Calculated properties

formula & symmetry & functional & result \\
\hline
tetragonal Mg-Cd-Ta-Pd compound Mg3CdTa2Pd18 & No. 107 & DFT (r2SCAN) & unit cell volume 736.5 Å³; number of formula units Z 2 \\
Rb2InBiBr4Cl2 & P1 & PET-MAD-S 1.6 (machine-learned potential) & unit cell volume (Z = 1) 378.6 Å³ \\
MgCd2Cl6 & C2/m & SevenNet-l3i5+D3(BJ) (machine-learned potential) & unit cell volume 434.0 Å³; number of formula units Z 2 \\
cadmium telluride CdTe & - & rev-vdW-DF2 & unit cell volume (8 atoms) 289.6 Å³ \\
monoclinic SrGe2Br6 & No. 12 & SCAN+rVV10 & unit cell volume (Z = 2) 569.8 Å³ \\
CdHgSe2 & P3m1 & SevenNet-l3i5+D3(BJ) (machine-learned potential) & unit cell volume 116.8 Å³; number of formula units Z 1; volume per atom 29.21 Å³ \\
orthorhombic Co-Ir compound Co2Ir & No. 63 & DFT (r2SCAN) & unit cell volume (12 atoms) 146.0 Å³ \\
trigonal ordered In0.5Ga0.5N & No. 156 & DFT-PBEsol & unit cell volume (4 atoms) 53.41 Å³ \\
alpha-MoNiO4 & - & r2SCAN+U & unit cell volume 590.4 Å³; number of formula units Z 8 \\
tetragonal ZrO2 & - & DFT-PBE & unit cell volume (6 atoms) 69.20 Å³ \\
monoclinic lead zirconium oxide PbZrO4 & No. 4 & DFT (r2SCAN) & unit cell volume 152.9 Å³; number of formula units Z 2; volume per atom 12.74 Å³ \\
trigonal ordered K0.5Na0.5CuSe & No. 164 & DFT (r2SCAN) & unit cell volume 131.9 Å³; number of atoms in the cell 6; volume per atom 21.98 Å³ \\
orthorhombic SnTiSrBaO6 & No. 47 & rigid-ion Morse (force field) & unit cell volume (10 atoms) 130.8 Å³ \\
rhombohedral ordered In0.5Al0.5N & No. 166 & PET-MAD-S 1.6 (machine-learned potential) & unit cell volume (hexagonal axes, 24 atoms) 249.7 Å³ \\
monoclinic thallium magnesium chloride Tl2MgCl8 & No. 12 & r2SCAN+rVV10 & unit cell volume 577.9 Å³; number of atoms in the cell 22; volume per atom 26.27 Å³ \\
rhombohedral WTi4C2N3 & No. 160 & DFT (r2SCAN) & unit cell volume (hexagonal axes, Z = 3) 296.1 Å³ \\